Computed values

At the HSE level, Ta migration by the interstitial mechanism in ZnS (space group F-43m) (zinc-blende, charge +2, unpaired electrons: 3) (remark: If the spin changes on the way, to 1 unpaired electrons, the barrier in r2SCAN could be as low as 1.21 eV; If the spin changes on the way, to 1 unpaired electrons, the barrier in HSE06 could be as low as 1.48 eV) shows a migration barrier (in all three dimensions) of 1.66 eV. At the HSE level, nickel diffusing interstitially in bixbyite scandium sesquioxide (space group No. 206) (charge state 0) shows a migration barrier (in all three dimensions) of 0.79 eV. According to r²SCAN, Mn migration by the interstitial mechanism in InGaZnO4 (space group P2/m) (ordered crystalline, charge +2, unpaired electrons: 5) (remark: In r2SCAN a form with the displaced host atom further from the guest, or the host further rearranged, lies up to 0.4 eV below the lowest compact form) has a migration barrier (along [0 1 0]) of 0.65 eV and a upper bound on the migration barrier (within the (0 0 1) plane) of 1.03 eV. At the RPA+ on r²SCAN's orbitals level, migration of the C_O–V_O pair in corundum aluminum(III) oxide (charge state 0) (remark: this method missed its lab check) shows a migration barrier (in all three dimensions) of 3.01 eV. At the HSE level, migration of the F_O–V_O pair in tetragonal zirconium(IV) oxide (charge state +3) (remark: The guest and the vacancy have formal charges of one sign, so they may repel, and be kept together only by the definition; this method missed its lab check) shows a migration barrier (within the (0 0 1) plane) of 0.58 eV. According to r²SCAN, fluorine diffusing interstitially in fcc nickel (space group No. 225) has a migration barrier (in all three dimensions) of 0.83 eV. According to RPA+ on r²SCAN's orbitals, chromium diffusing interstitially in diamond-cubic carbon (charge state 0) (remark: At the highest saddle the closed shell isn't the lowest electronic state) has a migration barrier (in all three dimensions) of 3.00 eV. At the RPA+ on r²SCAN's orbitals level, In migration by the vacancy mechanism in Si (diamond-cubic, on Si's site, paired with a vacancy of Si, charge -1) (remark: In r2SCAN, at the lowest form, the triplet lies only +0.02 eV from the closed shell before it relaxes, and it has a path only in the smaller cell; r2SCAN's gap at that k-point is only 0.46 eV in one structure, and the RPA is unsure at small gaps; this method missed its lab check) shows a migration barrier (in all three dimensions) of 2.22 eV. According to r²SCAN, Al migration by the interstitial mechanism in Y2O3 (space group Ia-3) (bixbyite, charge +1) has a migration barrier (in all three dimensions) of 0.91 eV. At the RPA+ on r²SCAN's orbitals level, silicon diffusing interstitially in zincblende zinc telluride (charge state 0) (remark: this method missed its lab check) shows a migration barrier (in all three dimensions) of 0.61 eV.